First-principles data

r2SCAN gives Mg2SiO4 (space group Fd-3m) a heat capacity per unit mass at constant volume and 298 K of 0.810 J/(g K). r2SCAN+rVV10 gives Cd2CsCuGa6Sn8Te8 (space group R-3m) a net spin moment of 0.00 μB/atom. r2SCAN gives Al2InSc2 (space group P4/mbm) a shortest Al–Al bond length of 2.55 Å, a shortest Sc–Al bond length of 2.80 Å and a shortest In–Al bond length of 3.04 Å. r2SCAN gives AmLiO4Ti (space group P4/nmm) a N(EF) including spin-orbit coupling of 0.22 per eV per atom. r2SCAN+DMFT at 600 K with J = 1 eV and a fixed double counting predicts that GeMn2V (space group Fm-3m) (j: 1.0, double counting: fixed, kelvin: 600) has a magnetic-ion character at the poorer band edge in DMFT, set to 0 if gapless or if a wide band determines the gap of 0.00 %. r2SCAN+rVV10 predicts that cubic ZrO2(110) (distorted by relaxation) grown on Ta(110) (remark: an idealized interface; this method failed its lab check) has an inverse interfacial capacitance density at fixed ionic positions of -2.2 m²/F and a clamped-ion EOT penalty of -0.8 Å. r2SCAN gives Al3InP4 (space group P-43m) a k²_max (thickness-shear mode) of 0.0 %, a largest thin-film piezoelectric coefficient e31,f of 0.01 C m⁻² and an energy-harvesting figure of merit FOM_max of 0 GPa. r2SCAN gives CuTi2 (space group Fmmm) an average volume per atom of 15.2 Å^3/atom. r2SCAN+SOC gives BrHfI5Rb2 (space group I4mm) a hole eff. mass (directional harmonic avg.) of 0.711 mₑ. r2SCAN predicts that AuPd2Zr (space group Pmmn) has a principal EFG component Vzz at the Zr site of 4.31 ×10²¹ V/m², a ηQ(Zr) of 0.07, an absolute value of eQV_zz/h at the zirconium nucleus of 18.3 MHz, a maximum zirconium nuclear quadrupole resonance (NQR) frequency of 5.50 MHz and a principal EFG component Vzz at the Pd site of -1.13 ×10²¹ V/m². r2SCAN-L gives In2Se(0001) surface (space group P6_3/mmc) (11.3 Å slab) a surface ionization energy of 3.52 eV. r2SCAN gives LiO3Ta (space group P2_13) a shear modulus μ of 61.8 GPa, a modulus of elasticity in tension of 160 GPa, a Poisson's ratio σ of 0.29, a D_calc of 7.34 g cm⁻³, a bulk modulus −V(∂P/∂V) of 129 GPa and an elastic anisotropy index Aᵁ of 0.02. In the lab, LiO3Ta (R3c) shows a Young's modulus of 200 GPa (approximate value), a density of 7450 kg/m³ (single crystal, trigonal 3m) and a bulk modulus of 125.9 GPa (single crystal, 298 K, constant E, Reuss value from measured single-crystal elastic constants). In the lab, LiO3Ta (trigonal, R3c) shows a shear modulus of 92.02 GPa (298 K, Hill average of single-crystal elastic constants) and a Poisson's ratio of 0.207 (298 K, Hill average of single-crystal elastic constants). r2SCAN gives Al3Pd2Sc3Si (space group P-62m) a hyperbolic bandwidth of 0.00 eV and an interband ε2 averaged over 800–2500 nm of 43. r2SCAN gives BaZnCm2S5 (space group I4/mcm) a valence-band hole effective mass within the ab plane of 0.78 mₑ and a hole effective mass along the c axis of 0.83 mₑ. r2SCAN+rVV10 predicts that BiPTe2Y4 (space group P2/m) has a normalized first moment of the occupied P 3p projected density of states about EF of -3.42 eV, a number of electrons in occupied 5s states per Te atom of 1.6, a normalized first moment of the occupied Te 5s projected density of states about EF of -12.43 eV, a number of electrons in occupied 5p states per Te atom of 4.6 and a normalized first moment of the occupied Te 5p projected density of states about EF of -4.09 eV. r2SCAN gives HgLa2O2S2 (space group P4_2/nmc) a density of states effective mass for electrons of 0.40 mₑ, an effective density of states at the conduction band edge at 300 K of 6.3e+18 per cm³, an energy separation to the next conduction band of 0.17 eV, an effective mass of holes of 0.99 mₑ, a valence-band density-of-states effective mass of 1.7 mₑ and an effective density of states in the valence band at 300 K of 5.8e+19 per cm³.